[r2SCAN with spin–orbit coupling] HfTi2Pd4As4 (space group Pm), holes (remark: The undoped crystal's own electrons and holes change the coefficient by 10 μV/K or more up to 10²⁰ per cm³ at 300 K, up to 10²¹ at 600 K and up to 10²¹ at 900 K, and the second set's often at heavier doping and lower temperature too. Those values, of which some even have their sign reversed, hang on the overlap, and on giving electrons and holes the same relaxation time. r2SCAN can close a real gap. HSE06 gives these bands no gap): thermopower at 600 K for a doping level of 1e+18 cm⁻³ = 12 μV/K, thermopower at 600 K for a doping level of 1e+19 cm⁻³ = 13 μV/K, thermopower at 600 K for a doping level of 1e+20 cm⁻³ = 20 μV/K, thermopower at 600 K for a doping level of 1e+21 cm⁻³ = 54 μV/K
[r2SCAN with spin–orbit coupling] CaAgSeF (space group P4/nmm), electrons in the conduction band: thermopower at 600 K for a doping level of 1e+18 cm⁻³ = -436 μV/K, thermopower at 600 K for a doping level of 1e+19 cm⁻³ = -244 μV/K, thermopower at 600 K for a doping level of 1e+20 cm⁻³ = -90 μV/K
[r2SCAN with spin–orbit coupling] NaTmS2 (space group R-3m), holes: thermopower at 600 K for a doping level of 1e+18 cm⁻³ = 664 μV/K, thermopower at 600 K for a doping level of 1e+19 cm⁻³ = 467 μV/K, thermopower at 600 K for a doping level of 1e+20 cm⁻³ = 282 μV/K, thermopower at 600 K for a doping level of 1e+21 cm⁻³ = 138 μV/K
[HSE06 with spin–orbit coupling] Na2HPO4·H2O (space group P-1), holes (remark: The holes are so heavy that they may hop rather than move in bands, which the calculation assumes): thermopower at 600 K for a doping level of 1e+18 cm⁻³ = 841 μV/K, thermopower at 600 K for a doping level of 1e+19 cm⁻³ = 643 μV/K, thermopower at 600 K for a doping level of 1e+20 cm⁻³ = 444 μV/K, thermopower at 600 K for a doping level of 1e+21 cm⁻³ = 244 μV/K